With r²SCAN + spin-orbit coupling, we obtain for free holes in LaRhTeO₆ (P3̄1c, No. 163) (remark: The holes are so heavy that they may hop rather than move in bands, which the calculation assumes) a S (600 K, doping 1e+18 cm⁻³) of 865 μV K⁻¹, a S (600 K, doping 1e+19 cm⁻³) of 667 μV K⁻¹, a S (600 K, doping 1e+20 cm⁻³) of 468 μV K⁻¹ and a S (600 K, doping 1e+21 cm⁻³) of 268 μV K⁻¹.
With r²SCAN + spin-orbit coupling, we obtain for free holes in germanium triphosphide (R3̄m, No. 166) (remark: The undoped crystal's own electrons and holes change the coefficient by 10 μV/K or more up to 10²¹ per cm³ at 300 K, up to 10²¹ at 600 K and up to 10²¹ at 900 K, and the second set's often at heavier doping and lower temperature too. Those values hang on the overlap, and on giving electrons and holes the same relaxation time. r2SCAN can close a real gap. HSE06 gives these bands no gap) a S (600 K, doping 1e+18 cm⁻³) of 6 μV K⁻¹, a S (600 K, doping 1e+19 cm⁻³) of 6 μV K⁻¹, a S (600 K, doping 1e+20 cm⁻³) of 6 μV K⁻¹ and a S (600 K, doping 1e+21 cm⁻³) of 5 μV K⁻¹.
With HSE06 + spin-orbit coupling, we obtain for electrons in AgIn2SbTe2 (I-4m2) a S (600 K, doping 1e+18 cm⁻³) of -201 μV K⁻¹ and a S (600 K, doping 1e+19 cm⁻³) of -89 μV K⁻¹.
With r²SCAN + spin-orbit coupling, we obtain for free carriers (electrons) in barium triflate (C2/c, No. 15) a S (600 K, doping 1e+18 cm⁻³) of -735 μV K⁻¹, a S (600 K, doping 1e+19 cm⁻³) of -536 μV K⁻¹, a S (600 K, doping 1e+20 cm⁻³) of -338 μV K⁻¹ and a S (600 K, doping 1e+21 cm⁻³) of -142 μV K⁻¹.
With HSE06, we obtain for free holes in double perovskite Ba₂DySbO₆ a S (600 K, doping 1e+18 cm⁻³) of 813 μV K⁻¹, a S (600 K, doping 1e+19 cm⁻³) of 615 μV K⁻¹, a S (600 K, doping 1e+20 cm⁻³) of 417 μV K⁻¹ and a S (600 K, doping 1e+21 cm⁻³) of 220 μV K⁻¹.
With r²SCAN + spin-orbit coupling, we obtain for free holes in Sr₂Hf₇O₁₆ (R3̄, No. 148) a S (600 K, doping 1e+18 cm⁻³) of 739 μV K⁻¹, a S (600 K, doping 1e+19 cm⁻³) of 541 μV K⁻¹, a S (600 K, doping 1e+20 cm⁻³) of 343 μV K⁻¹ and a S (600 K, doping 1e+21 cm⁻³) of 156 μV K⁻¹.
Calculations on free holes in SrMg₂P₂ (P3̄m1, No. 164) with HSE06 + spin-orbit coupling yield a S (600 K, doping 1e+18 cm⁻³) of 653 μV K⁻¹, a S (600 K, doping 1e+19 cm⁻³) of 455 μV K⁻¹, a S (600 K, doping 1e+20 cm⁻³) of 264 μV K⁻¹ and a S (600 K, doping 1e+21 cm⁻³) of 102 μV K⁻¹.
With r²SCAN + spin-orbit coupling, we obtain for free holes in Ga₂Si₂O₇ (P2₁/c, No. 14) (remark: The holes are so heavy that they may hop rather than move in bands, which the calculation assumes) a S (600 K, doping 1e+18 cm⁻³) of 854 μV K⁻¹, a S (600 K, doping 1e+19 cm⁻³) of 655 μV K⁻¹, a S (600 K, doping 1e+20 cm⁻³) of 457 μV K⁻¹ and a S (600 K, doping 1e+21 cm⁻³) of 257 μV K⁻¹.
Calculations on electrons in SiO2 (P6222) with HSE06 + spin-orbit coupling yield a S (600 K, doping 1e+18 cm⁻³) of -500 μV K⁻¹, a S (600 K, doping 1e+19 cm⁻³) of -305 μV K⁻¹ and a S (600 K, doping 1e+20 cm⁻³) of -129 μV K⁻¹.
Calculations on free carriers (electrons) in dolomite-type barium titanium borate (R3̄, No. 148) with HSE06 + spin-orbit coupling yield a S (600 K, doping 1e+18 cm⁻³) of -722 μV K⁻¹, a S (600 K, doping 1e+19 cm⁻³) of -524 μV K⁻¹, a S (600 K, doping 1e+20 cm⁻³) of -326 μV K⁻¹ and a S (600 K, doping 1e+21 cm⁻³) of -138 μV K⁻¹.
Calculations on electrons in PbPtF6 (R-3m) with r²SCAN + spin-orbit coupling yield a S (600 K, doping 1e+18 cm⁻³) of -555 μV K⁻¹, a S (600 K, doping 1e+19 cm⁻³) of -359 μV K⁻¹, a S (600 K, doping 1e+20 cm⁻³) of -182 μV K⁻¹ and a S (600 K, doping 1e+21 cm⁻³) of -87 μV K⁻¹.
With HSE06 + spin-orbit coupling, we obtain for free carriers (electrons) in RuMo₂Se₄ (P1̄, No. 2) a S (600 K, doping 1e+18 cm⁻³) of -610 μV K⁻¹, a S (600 K, doping 1e+19 cm⁻³) of -414 μV K⁻¹, a S (600 K, doping 1e+20 cm⁻³) of -231 μV K⁻¹ and a S (600 K, doping 1e+21 cm⁻³) of -91 μV K⁻¹.
Calculations on electrons in orthorhombic Sr2Si (Pnma) with HSE06 + spin-orbit coupling yield a S (600 K, doping 1e+18 cm⁻³) of -444 μV K⁻¹, a S (600 K, doping 1e+19 cm⁻³) of -253 μV K⁻¹, a S (600 K, doping 1e+20 cm⁻³) of -108 μV K⁻¹ and a S (600 K, doping 1e+21 cm⁻³) of -79 μV K⁻¹.
Calculations on free holes in AgAlSiTe₄ (I4̄, No. 82) with r²SCAN + spin-orbit coupling yield a S (600 K, doping 1e+18 cm⁻³) of 603 μV K⁻¹, a S (600 K, doping 1e+19 cm⁻³) of 409 μV K⁻¹, a S (600 K, doping 1e+20 cm⁻³) of 240 μV K⁻¹ and a S (600 K, doping 1e+21 cm⁻³) of 114 μV K⁻¹.
Calculations on free holes in La₂GaN₃ (C2/c, No. 15) with HSE06 + spin-orbit coupling yield a S (600 K, doping 1e+18 cm⁻³) of 678 μV K⁻¹, a S (600 K, doping 1e+19 cm⁻³) of 480 μV K⁻¹, a S (600 K, doping 1e+20 cm⁻³) of 289 μV K⁻¹ and a S (600 K, doping 1e+21 cm⁻³) of 128 μV K⁻¹.
With HSE06 + spin-orbit coupling, we obtain for free carriers (electrons) in NaCuZrS₃ (Cmcm, No. 63) a S (600 K, doping 1e+18 cm⁻³) of -670 μV K⁻¹, a S (600 K, doping 1e+19 cm⁻³) of -472 μV K⁻¹, a S (600 K, doping 1e+20 cm⁻³) of -280 μV K⁻¹ and a S (600 K, doping 1e+21 cm⁻³) of -104 μV K⁻¹.
Calculations on holes in CdGaON (Pca21) with HSE06 + spin-orbit coupling yield a S (600 K, doping 1e+18 cm⁻³) of 692 μV K⁻¹, a S (600 K, doping 1e+19 cm⁻³) of 494 μV K⁻¹, a S (600 K, doping 1e+20 cm⁻³) of 299 μV K⁻¹ and a S (600 K, doping 1e+21 cm⁻³) of 121 μV K⁻¹.
Calculations on free holes in potassium hexacyanoplatinate(IV) (P3̄1m, No. 162) with r²SCAN + spin-orbit coupling (remark: The holes are so heavy that they may hop rather than move in bands, which the calculation assumes) yield a S (600 K, doping 1e+18 cm⁻³) of 758 μV K⁻¹, a S (600 K, doping 1e+19 cm⁻³) of 560 μV K⁻¹, a S (600 K, doping 1e+20 cm⁻³) of 360 μV K⁻¹ and a S (600 K, doping 1e+21 cm⁻³) of 152 μV K⁻¹.
Calculations on free holes in Cd₂OS (Cm, No. 8) with r²SCAN + spin-orbit coupling (remark: The undoped crystal's own electrons and holes change the coefficient by 10 μV/K or more up to 10¹⁸ per cm³ at 600 K and up to 10¹⁹ at 900 K, and the second set's often at heavier doping and lower temperature too. Those values, of which some even have their sign reversed, hang on the gap, and on giving electrons and holes the same relaxation time. r2SCAN usually makes a gap too narrow. HSE06 gives these bands a gap of 1.19 eV) yield a S (600 K, doping 1e+18 cm⁻³) of 506 μV K⁻¹, a S (600 K, doping 1e+19 cm⁻³) of 476 μV K⁻¹, a S (600 K, doping 1e+20 cm⁻³) of 282 μV K⁻¹ and a S (600 K, doping 1e+21 cm⁻³) of 100 μV K⁻¹.
With r²SCAN + spin-orbit coupling, we obtain for free carriers (electrons) in calcium pyrosulfate (P1̄, No. 2) a S (600 K, doping 1e+18 cm⁻³) of -533 μV K⁻¹, a S (600 K, doping 1e+19 cm⁻³) of -336 μV K⁻¹ and a S (600 K, doping 1e+20 cm⁻³) of -155 μV K⁻¹.
With HSE06 + spin-orbit coupling, we obtain for free carriers (electrons) in rubidium tetrafluoroaurate (I4/mcm, No. 140) a S (600 K, doping 1e+18 cm⁻³) of -782 μV K⁻¹, a S (600 K, doping 1e+19 cm⁻³) of -584 μV K⁻¹, a S (600 K, doping 1e+20 cm⁻³) of -386 μV K⁻¹ and a S (600 K, doping 1e+21 cm⁻³) of -187 μV K⁻¹.
Calculations on free holes in Ca₃BiAs (Pmmn, No. 59) with HSE06 + spin-orbit coupling yield a S (600 K, doping 1e+18 cm⁻³) of 574 μV K⁻¹, a S (600 K, doping 1e+19 cm⁻³) of 377 μV K⁻¹, a S (600 K, doping 1e+20 cm⁻³) of 188 μV K⁻¹ and a S (600 K, doping 1e+21 cm⁻³) of 64 μV K⁻¹.
With r²SCAN + spin-orbit coupling, we obtain for free holes in monoclinic Rb₂KYF₆ (remark: The holes are so heavy that they may hop rather than move in bands, which the calculation assumes) a S (600 K, doping 1e+18 cm⁻³) of 919 μV K⁻¹, a S (600 K, doping 1e+19 cm⁻³) of 721 μV K⁻¹, a S (600 K, doping 1e+20 cm⁻³) of 523 μV K⁻¹ and a S (600 K, doping 1e+21 cm⁻³) of 326 μV K⁻¹.
With r²SCAN + spin-orbit coupling, we obtain for free carriers (electrons) in Sr₂SnSe₃ (Immm, No. 71) a S (600 K, doping 1e+18 cm⁻³) of -590 μV K⁻¹, a S (600 K, doping 1e+19 cm⁻³) of -393 μV K⁻¹, a S (600 K, doping 1e+20 cm⁻³) of -203 μV K⁻¹ and a S (600 K, doping 1e+21 cm⁻³) of -57 μV K⁻¹.